Computed values

According to r2SCAN, VCuS3 in No. 62 has a conduction-band density-of-states effective mass of 4.7 m_e, a N_C (300 K) of 2.6e+20 cm^-3, an energy distance from the lowest conduction band to the next of 0.00 eV, an effective mass of holes of 1.2 m_e, an effective hole mass for density of states calculations of 2.7 m_e and an effective density of states at the valence band edge at 300 K of 1.1e+20 cm^-3.
According to r2SCAN+rVV10, C12H30N4O4 in No. 2 has a conduction-band density-of-states effective mass of 2.9 m_e, a N_C (300 K) of 1.2e+20 cm^-3, an energy distance from the lowest conduction band to the next of 0.12 eV, an effective mass of holes of 17 m_e, an effective hole mass for density of states calculations of 15 m_e and an effective density of states at the valence band edge at 300 K of 1.4e+21 cm^-3.
According to r2SCAN+rVV10, Rb3NaAu2P2 in Pm has a conduction-band density-of-states effective mass of 0.43 m_e, a N_C (300 K) of 7.1e+18 cm^-3, an energy distance from the lowest conduction band to the next of 0.64 eV, an effective mass of holes of 2.7 m_e, an effective hole mass for density of states calculations of 4.0 m_e and an effective density of states at the valence band edge at 300 K of 2e+20 cm^-3.
According to r2SCAN+rVV10, HfTb3K3S8 in No. 166 has a conduction-band density-of-states effective mass of 0.67 m_e, a N_C (300 K) of 1.4e+19 cm^-3, an energy distance from the lowest conduction band to the next of 0.25 eV, an effective mass of holes of 0.85 m_e, an effective hole mass for density of states calculations of 1.9 m_e and an effective density of states at the valence band edge at 300 K of 6.7e+19 cm^-3.
According to r2SCAN, RbCdS3C3N3 in No. 14 has a conduction-band density-of-states effective mass of 2.7 m_e, a N_C (300 K) of 1.1e+20 cm^-3, an energy distance from the lowest conduction band to the next of 0.00 eV, an effective mass of holes of 5.9 m_e, an effective hole mass for density of states calculations of 6.8 m_e and an effective density of states at the valence band edge at 300 K of 4.4e+20 cm^-3.
According to r2SCAN, KReO4 in I41/a has a conduction-band density-of-states effective mass of 3.3 m_e, a N_C (300 K) of 1.5e+20 cm^-3, an energy distance from the lowest conduction band to the next of 0.07 eV, an effective mass of holes of 7.9 m_e, an effective hole mass for density of states calculations of 15 m_e and an effective density of states at the valence band edge at 300 K of 1.4e+21 cm^-3.
At the r2SCAN+U level, Cr3TeO8 in No. 186 shows a conduction-band density-of-states effective mass of 3.7 m_e, a N_C (300 K) of 1.8e+20 cm^-3, a separation between the lowest conduction band and the next one of the same spin of 0.00 eV, a ΔE from CBM to opposite-spin CBM of 1.96 eV, an effective mass of holes of 3.7 m_e and an effective hole mass for density of states calculations of 8.5 m_e.
At the r2SCAN+rVV10 level, C17H13FO2 in No. 2 shows a conduction-band density-of-states effective mass of 5.3 m_e, a N_C (300 K) of 3.1e+20 cm^-3, an energy distance from the lowest conduction band to the next of 0.02 eV, an effective mass of holes of 5.5 m_e, an effective hole mass for density of states calculations of 6.5 m_e and an effective density of states at the valence band edge at 300 K of 4.2e+20 cm^-3.
According to r2SCAN, Sr3Al4O9 in P-1 has a conduction-band density-of-states effective mass of 0.44 m_e, a N_C (300 K) of 7.4e+18 cm^-3, an energy distance from the lowest conduction band to the next of 1.42 eV, an effective mass of holes of 10 m_e, an effective hole mass for density of states calculations of 11 m_e and an effective density of states at the valence band edge at 300 K of 8.6e+20 cm^-3.
At the r2SCAN+rVV10 level, UIn2Cl4F2 in No. 12 shows a conduction-band density-of-states effective mass of 13 m_e, a N_C (300 K) of 1.2e+21 cm^-3, a separation between the lowest conduction band and the next one of the same spin of 0.00 eV, a ΔE from CBM to opposite-spin CBM of 0.56 eV, an effective mass of holes of 29 m_e and an effective hole mass for density of states calculations of 8.2 m_e.
At the r2SCAN level, UY2Ca3N6 in No. 12 shows a conduction-band density-of-states effective mass of 6.4 m_e, a N_C (300 K) of 4e+20 cm^-3, an energy distance from the lowest conduction band to the next of 0.33 eV, an effective mass of holes of 4.6 m_e, an effective hole mass for density of states calculations of 8.1 m_e and an effective density of states at the valence band edge at 300 K of 5.8e+20 cm^-3.
At the r2SCAN+U level, CuMg30MnO32 in P4/mmm shows a conduction-band density-of-states effective mass of 7.7 m_e, a N_C (300 K) of 5.4e+20 cm^-3, a separation between the lowest conduction band and the next one of the same spin of 2.99 eV, a ΔE from CBM to opposite-spin CBM of 3.15 eV, an effective mass of holes of 13 m_e and an effective hole mass for density of states calculations of 7.2 m_e.
According to r2SCAN, CsAcSe2O8 in No. 147 has a conduction-band density-of-states effective mass of 0.59 m_e, a N_C (300 K) of 1.1e+19 cm^-3, an energy distance from the lowest conduction band to the next of 1.25 eV, an effective mass of holes of 4.5 m_e, an effective hole mass for density of states calculations of 7.9 m_e and an effective density of states at the valence band edge at 300 K of 5.6e+20 cm^-3.
At the r2SCAN level, strontium disulfide (SrS2) in No. 140 shows a conduction-band density-of-states effective mass of 2.1 m_e, a N_C (300 K) of 7.5e+19 cm^-3, an energy distance from the lowest conduction band to the next of 0.53 eV, an effective mass of holes of 0.56 m_e, an effective hole mass for density of states calculations of 0.71 m_e and an effective density of states at the valence band edge at 300 K of 1.5e+19 cm^-3.
At the r2SCAN+rVV10 level, RbMgAlSb2 in C2/m shows a conduction-band density-of-states effective mass of 0.79 m_e, a N_C (300 K) of 1.8e+19 cm^-3, an energy distance from the lowest conduction band to the next of 0.14 eV, an effective mass of holes of 0.64 m_e, an effective hole mass for density of states calculations of 2.7 m_e and an effective density of states at the valence band edge at 300 K of 1.1e+20 cm^-3.
At the r2SCAN level, BiYRa2O6 in No. 225 shows a conduction-band density-of-states effective mass of 0.75 m_e, a N_C (300 K) of 1.6e+19 cm^-3, an energy distance from the lowest conduction band to the next of 3.14 eV, an effective mass of holes of 2.4 m_e, an effective hole mass for density of states calculations of 9.6 m_e and an effective density of states at the valence band edge at 300 K of 7.4e+20 cm^-3.